Computed values

[DFT (r2SCAN)] ScMg3Rh4 (No. 166) (remark: metallic, and in good metals electrons carry most of the heat): K/G = 2.04, longitudinal elastic wave velocity (vl) = 5.53 km/s, vt = 3.01 km/s, average sound speed v_avg = 3.36 km/s, Debye temperature = 404 K, minimum phonon thermal conductivity = 1.0 W/(m K)
[r2SCAN+rVV10] CdTe (Pnma): K/G = 1.44, longitudinal elastic wave velocity (vl) = 2.37 km/s, vt = 1.42 km/s, average sound speed v_avg = 1.57 km/s, Debye temperature = 146 K, minimum phonon thermal conductivity = 0.28 W/(m K) [lab value: CdTe (zinc blende, F-43m): Debye temperature = 163 K (from elastic constants); CdTe (zincblende, F-43m): longitudinal speed of sound = 3.4 km/s (300 K), transverse speed of sound = 1.7 km/s (300 K)]
[r2SCAN+rVV10] (C4H4N2)(C2I2F4) (No. 2): K/G = 2.03, longitudinal elastic wave velocity (vl) = 2.68 km/s, vt = 1.46 km/s, average sound speed v_avg = 1.63 km/s, Debye temperature = 201 K, minimum phonon thermal conductivity = 0.53 W/(m K)
[DFT (r2SCAN)] SrCu3Ru4O12 (Im-3): K/G = 2.31, longitudinal elastic wave velocity (vl) = 7.24 km/s, vt = 3.80 km/s, average sound speed v_avg = 4.25 km/s, Debye temperature = 581 K, minimum phonon thermal conductivity = 1.7 W/(m K)
[DFT (r2SCAN)] BaHfSi2O7 (No. 5): K/G = 2.17, longitudinal elastic wave velocity (vl) = 6.36 km/s, vt = 3.39 km/s, average sound speed v_avg = 3.79 km/s, Debye temperature = 476 K, minimum phonon thermal conductivity = 1.3 W/(m K)
[DFT (r2SCAN)] TiMoCr4 (No. 216) (remark: metallic, and in good metals electrons carry most of the heat): K/G = 3.36, longitudinal elastic wave velocity (vl) = 6.76 km/s, vt = 3.12 km/s, average sound speed v_avg = 3.52 km/s, Debye temperature = 445 K, minimum phonon thermal conductivity = 1.3 W/(m K)
[DFT (r2SCAN)] AgAu5Ga2 (No. 71) (remark: metallic, and in good metals electrons carry most of the heat): K/G = 5.87, longitudinal elastic wave velocity (vl) = 3.10 km/s, vt = 1.15 km/s, average sound speed v_avg = 1.31 km/s, Debye temperature = 150 K, minimum phonon thermal conductivity = 0.45 W/(m K)
[DFT (r2SCAN)] AgAuGa2O4 (No. 187): K/G = 3.22, longitudinal elastic wave velocity (vl) = 5.22 km/s, vt = 2.44 km/s, average sound speed v_avg = 2.75 km/s, Debye temperature = 358 K, minimum phonon thermal conductivity = 1.1 W/(m K)
[DFT (r2SCAN)] AgPt(PO4)2 (No. 2) (remark: metallic, and in good metals electrons carry most of the heat): K/G = 1.08, longitudinal elastic wave velocity (vl) = 3.73 km/s, vt = 2.40 km/s, average sound speed v_avg = 2.63 km/s, Debye temperature = 332 K, minimum phonon thermal conductivity = 0.85 W/(m K)
[DFT (r2SCAN)] Ca2Au2InGa3 (No. 8) (remark: metallic, and in good metals electrons carry most of the heat): K/G = 1.73, longitudinal elastic wave velocity (vl) = 3.96 km/s, vt = 2.26 km/s, average sound speed v_avg = 2.52 km/s, Debye temperature = 273 K, minimum phonon thermal conductivity = 0.63 W/(m K)
[DFT (r2SCAN)] potassium scandium tetrafluoride (No. 12): K/G = 1.81, longitudinal elastic wave velocity (vl) = 5.01 km/s, vt = 2.83 km/s, average sound speed v_avg = 3.15 km/s, Debye temperature = 366 K, minimum phonon thermal conductivity = 0.91 W/(m K)
[r2SCAN+rVV10] (C10H6)(C8H4N2) (No. 2): K/G = 2.40, longitudinal elastic wave velocity (vl) = 3.93 km/s, vt = 2.04 km/s, average sound speed v_avg = 2.28 km/s, Debye temperature = 308 K, minimum phonon thermal conductivity = 0.92 W/(m K)
[r2SCAN+rVV10] Sr3Ca3SnS8 (No. 166): K/G = 1.57, longitudinal elastic wave velocity (vl) = 5.46 km/s, vt = 3.21 km/s, average sound speed v_avg = 3.55 km/s, Debye temperature = 357 K, minimum phonon thermal conductivity = 0.75 W/(m K)
[r2SCAN+U] Rb2NaMnF6 (No. 139): K/G = 1.76, longitudinal elastic wave velocity (vl) = 4.53 km/s, vt = 2.57 km/s, average sound speed v_avg = 2.86 km/s, Debye temperature = 345 K, minimum phonon thermal conductivity = 0.88 W/(m K)
[DFT (r2SCAN)] KBe4(BO3)3 (No. 13): K/G = 1.74, longitudinal elastic wave velocity (vl) = 8.76 km/s, vt = 5.00 km/s, average sound speed v_avg = 5.56 km/s, Debye temperature = 791 K, minimum phonon thermal conductivity = 2.4 W/(m K)
[DFT (r2SCAN)] La3FeSn3 (No. 12) (remark: metallic, and in good metals electrons carry most of the heat): K/G = 1.71, longitudinal elastic wave velocity (vl) = 3.99 km/s, vt = 2.29 km/s, average sound speed v_avg = 2.54 km/s, Debye temperature = 246 K, minimum phonon thermal conductivity = 0.50 W/(m K)
[DFT (r2SCAN)] TiCrAlC (No. 186) (remark: metallic, and in good metals electrons carry most of the heat): K/G = 1.12, longitudinal elastic wave velocity (vl) = 8.05 km/s, vt = 5.14 km/s, average sound speed v_avg = 5.65 km/s, Debye temperature = 725 K, minimum phonon thermal conductivity = 1.9 W/(m K)
[DFT (r2SCAN)] Ni5Pt2 (C2/m) (remark: metallic, and in good metals electrons carry most of the heat): K/G = 2.49, longitudinal elastic wave velocity (vl) = 5.06 km/s, vt = 2.59 km/s, average sound speed v_avg = 2.90 km/s, Debye temperature = 376 K, minimum phonon thermal conductivity = 1.1 W/(m K)
[r2SCAN+rVV10] CsReBr4 (Pbca): K/G = 2.22, longitudinal elastic wave velocity (vl) = 1.88 km/s, vt = 1.00 km/s, average sound speed v_avg = 1.11 km/s, Debye temperature = 103 K, minimum phonon thermal conductivity = 0.21 W/(m K)
[DFT (r2SCAN)] magnesium scandium selenide spinel: K/G = 2.67, longitudinal elastic wave velocity (vl) = 4.80 km/s, vt = 2.40 km/s, average sound speed v_avg = 2.69 km/s, Debye temperature = 274 K, minimum phonon thermal conductivity = 0.63 W/(m K)
[r2SCAN+rVV10] C10H26IKN2O6 (No. 2): K/G = 2.28, longitudinal elastic wave velocity (vl) = 3.75 km/s, vt = 1.97 km/s, average sound speed v_avg = 2.20 km/s, Debye temperature = 316 K, minimum phonon thermal conductivity = 0.99 W/(m K)
[DFT (r2SCAN)] BaAg2PdF6 (C2/m): K/G = 3.68, longitudinal elastic wave velocity (vl) = 3.70 km/s, vt = 1.65 km/s, average sound speed v_avg = 1.86 km/s, Debye temperature = 220 K, minimum phonon thermal conductivity = 0.61 W/(m K)
[DFT (r2SCAN)] ScNiZn (No. 189) (remark: metallic, and in good metals electrons carry most of the heat): K/G = 3.70, longitudinal elastic wave velocity (vl) = 5.01 km/s, vt = 2.23 km/s, average sound speed v_avg = 2.52 km/s, Debye temperature = 302 K, minimum phonon thermal conductivity = 0.85 W/(m K)
[DFT (r2SCAN)] La2NiGe3 (P6/mmm) (remark: metallic, and in good metals electrons carry most of the heat): K/G = 1.45, longitudinal elastic wave velocity (vl) = 4.92 km/s, vt = 2.95 km/s, average sound speed v_avg = 3.26 km/s, Debye temperature = 345 K, minimum phonon thermal conductivity = 0.76 W/(m K)
[DFT (r2SCAN)] Pt8Si (No. 139) (remark: metallic, and in good metals electrons carry most of the heat): K/G = 5.55, longitudinal elastic wave velocity (vl) = 4.11 km/s, vt = 1.56 km/s, average sound speed v_avg = 1.77 km/s, Debye temperature = 215 K, minimum phonon thermal conductivity = 0.66 W/(m K)
[DFT (r2SCAN)] MgHgSi2As4 (I-4): K/G = 2.00, longitudinal elastic wave velocity (vl) = 4.69 km/s, vt = 2.57 km/s, average sound speed v_avg = 2.86 km/s, Debye temperature = 297 K, minimum phonon thermal conductivity = 0.66 W/(m K)
[DFT (r2SCAN)] Ti3Nb3GeSi2 (P-62m) (remark: metallic, and in good metals electrons carry most of the heat): K/G = 1.93, longitudinal elastic wave velocity (vl) = 6.83 km/s, vt = 3.78 km/s, average sound speed v_avg = 4.21 km/s, Debye temperature = 497 K, minimum phonon thermal conductivity = 1.3 W/(m K)
[DFT (r2SCAN)] LaTiSbO6 (No. 163): K/G = 2.55, longitudinal elastic wave velocity (vl) = 6.34 km/s, vt = 3.22 km/s, average sound speed v_avg = 3.61 km/s, Debye temperature = 450 K, minimum phonon thermal conductivity = 1.2 W/(m K)
[DFT (r2SCAN)] SrMgGe2O6 (No. 15): K/G = 1.82, longitudinal elastic wave velocity (vl) = 6.27 km/s, vt = 3.53 km/s, average sound speed v_avg = 3.93 km/s, Debye temperature = 504 K, minimum phonon thermal conductivity = 1.4 W/(m K)
[r2SCAN+rVV10] Ba2Bi2Se5 (No. 164): K/G = 1.80, longitudinal elastic wave velocity (vl) = 3.20 km/s, vt = 1.81 km/s, average sound speed v_avg = 2.01 km/s, Debye temperature = 189 K, minimum phonon thermal conductivity = 0.38 W/(m K)
[DFT (r2SCAN)] MgZrCu (No. 107) (remark: metallic, and in good metals electrons carry most of the heat): K/G = 1.93, longitudinal elastic wave velocity (vl) = 4.90 km/s, vt = 2.71 km/s, average sound speed v_avg = 3.02 km/s, Debye temperature = 340 K, minimum phonon thermal conductivity = 0.82 W/(m K)
[DFT (r2SCAN)] MnPd5Al (No. 123) (remark: metallic, and in good metals electrons carry most of the heat): K/G = 3.14, longitudinal elastic wave velocity (vl) = 4.74 km/s, vt = 2.24 km/s, average sound speed v_avg = 2.52 km/s, Debye temperature = 302 K, minimum phonon thermal conductivity = 0.83 W/(m K)